r²SCAN run on Zr2Co4SnGe (#166) finished: atomic volume = 14.6 A^3/atom